Calculated properties

| formula | space group | theory | net moment per formula unit [μB] |
|---|---|---|---|
| CrSbS | P213 | r²SCAN+rVV10 | 3.0 |
| ThTaN3 | R3c | DFT (r2SCAN) | 0.00 |
| NaPdZn | P2/m | DFT (r2SCAN) | 0.00 |
| Cs₆HgBiF₂ | Fm-3m | DFT-PBEsol | 0.51 |
| BeWN₂ | P6₃mc | r²SCAN+rVV10 | 0.00 |
| Ba₄Cu | P6₃/mmc | vdW-DF3-opt2 | 0.00 |
| PuNi₂Si₂ | I4/mmm | DFT (r2SCAN) | 0.11 |
| β1-K₂ThF₆ | - | r²SCAN0 | 0.00 |
| YP₁₂I₃ | P2₁/m | r²SCAN+rVV10 | 0.00 |
| Bi₁₂NiO₂₀ | I23 | DFT (r2SCAN) | 4.00 |
| Mn3Sb(PO4)4 | Pm | r²SCAN+U | 0.00 |
| MgRh₂In | Fm-3m | DFT (r2SCAN) | 0.00 |